{"formula": "MgSc2HfO6", "sg": "R-3, No. 148", "xc": "TM", "volume of the conventional unit cell (hexagonal axes) [Å³]": 360.0, "number of atoms in the cell": 30}
{"formula": "RuW2N3", "sg": "R32, No. 155", "xc": "OFR2", "volume of the conventional unit cell (hexagonal axes) [Å³]": 364.3, "number of formula units Z": 6}
{"formula": "Ag2ZnSnS4", "sg": "I-42m", "xc": "B3PW91", "conventional cell volume [Å³]": 373.5, "number of atoms in the cell": 16, "volume per atom [Å³]": 23.35}
{"formula": "InGa2P2As", "sg": "I-4m2, No. 119", "xc": "GFN1-xTB (tight binding)", "unit cell volume [Å³]": 283.8, "number of atoms in the cell": 12}
{"formula": "Hf2Zr3SnSb3", "sg": "Cmcm, No. 63", "xc": "r²SCAN", "cell volume V (Z = 4) [Å³]": 791.6, "volume per atom [Å³]": 21.99}
{"formula": "ordered In0.5Ga0.5S", "sg": "P-6m2, No. 187", "xc": "PET-OMat-S+D3(BJ) (machine-learned potential)", "volume of the conventional unit cell (8 atoms) [Å³]": 189.9}
{"formula": "Al8P3As2Sb3", "sg": "Pm, No. 6", "xc": "r²SCAN", "cell volume V [Å³]": 387.7, "number of atoms in the cell": 16}
{"formula": "RuCu5Pd3", "sg": "Imm2, No. 44", "xc": "SevenNet-0 (machine-learned potential)", "volume of the conventional unit cell [Å³]": 241.0, "number of formula units Z": 2}
{"formula": "Mg2CdZnSe4", "sg": "I-42m, No. 121", "xc": "r²SCAN", "unit cell volume (16 atoms) [Å³]": 414.9, "volume per atom [Å³]": 25.93}
{"formula": "In2Ga2Te3S3", "sg": "Cm, No. 8", "xc": "r²SCAN+D3(BJ)", "unit cell volume [Å³]": 540.0, "number of formula units Z": 2, "volume per atom [Å³]": 27.00}
{"formula": "WMoO6", "sg": "P4mm", "xc": "PBEsol", "unit-cell volume [Å³]": 111.5, "number of formula units Z": 1, "volume per atom [Å³]": 13.94}
{"formula": "GeSi4C5", "sg": "P3m1, No. 156", "xc": "PBEsol", "unit cell volume [Å³]": 106.5, "number of formula units Z": 1}
{"formula": "HfNF", "sg": "F-43m, No. 216", "xc": "PET-MAD-S 1.6 (machine-learned potential)", "volume of the conventional unit cell (Z = 4) [Å³]": 135.5}
{"formula": "InGa2Al2Sb5", "sg": "Imm2", "xc": "PBE", "unit cell volume [Å³]": 622.2, "number of formula units Z": 2, "volume per atom [Å³]": 31.11}
{"formula": "ZnHf6N4", "sg": "Cmcm, No. 63", "xc": "r²SCAN", "conventional cell volume (44 atoms) [Å³]": 600.2}
{"formula": "AlBP2", "sg": "P3m1", "xc": "mBEEF", "unit cell volume (Z = 1) [Å³]": 63.27, "volume per atom [Å³]": 15.82}
{"formula": "Ag13In2", "sg": "P-1", "xc": "PET-OMAD-S (machine-learned potential)", "unit-cell volume [Å³]": 258.3, "number of formula units Z": 1, "volume per atom [Å³]": 17.22}
{"formula": "Ba2SSe", "sg": "R-3m, No. 166", "xc": "r²SCAN-L", "conventional cell volume (hexagonal axes) [Å³]": 412.5, "number of formula units Z": 3}
{"formula": "CdCl2-type NiCl2", "sg": "R-3m", "xc": "rev-vdW-DF2", "unit cell volume (hexagonal axes) [Å³]": 175.3, "number of formula units Z": 3}
{"formula": "ordered Cd0.6Zn0.4S", "sg": "C2, No. 5", "xc": "Stillinger-Weber (force field)", "cell volume (20 atoms) [Å³]": 454.1}
{"formula": "rubidium metatitanate", "sg": "Cmcm, No. 63", "xc": "r²SCAN", "unit-cell volume [Å³]": 418.6, "number of formula units Z": 4, "volume per atom [Å³]": 17.44}
{"formula": "Pb4CdSTe4", "sg": "R-3m, No. 166", "xc": "CAM-B3LYP", "unit cell volume (hexagonal axes) [Å³]": 972.7, "number of formula units Z": 3}
{"formula": "Rb3PrAc2S6", "sg": "C2/m", "xc": "r²SCAN+rVV10", "unit-cell volume [Å³]": 756.5, "number of atoms in the cell": 24}
{"formula": "YMg2Au3", "sg": "P-3m1, No. 164", "xc": "r²SCAN", "volume of the conventional unit cell [Å³]": 236.9, "number of atoms in the cell": 12, "volume per atom [Å³]": 19.74}
{"formula": "HfAgAuZn", "sg": "F-43m, No. 216", "xc": "r²SCAN", "volume of the unit cell (16 atoms) [Å³]": 275.7}
{"formula": "MgZr2O5", "sg": "Cmcm, No. 63", "xc": "PBEsol", "unit cell volume (Z = 4) [Å³]": 427.9}
{"formula": "YNi4B", "sg": "P6/mmm, No. 191", "xc": "SevenNet-0 (machine-learned potential)", "conventional cell volume [Å³]": 149.3, "number of atoms in the cell": 12}
{"formula": "PbSnF8", "sg": "I-4m2", "xc": "r²SCAN+rVV10", "cell volume V [Å³]": 244.4, "number of atoms in the cell": 20}
{"formula": "strontium orthosilicate", "sg": "I4/mmm, No. 139", "xc": "TM", "cell volume V (Z = 2) [Å³]": 169.0}
{"formula": "AgAlP2Se3S3", "sg": "P-3, No. 147", "xc": "HSE06", "cell volume V (Z = 2) [Å³]": 496.6, "volume per atom [Å³]": 24.83}
{"formula": "YFeInGaN4", "sg": "Pca2_1, No. 29", "xc": "r²SCAN", "cell volume (Z = 8) [Å³]": 881.3, "volume per atom [Å³]": 13.77}
{"formula": "Pt7Au", "sg": "Fm-3m", "xc": "SevenNet-l3i5 (machine-learned potential)", "unit cell volume (Z = 4) [Å³]": 510.8}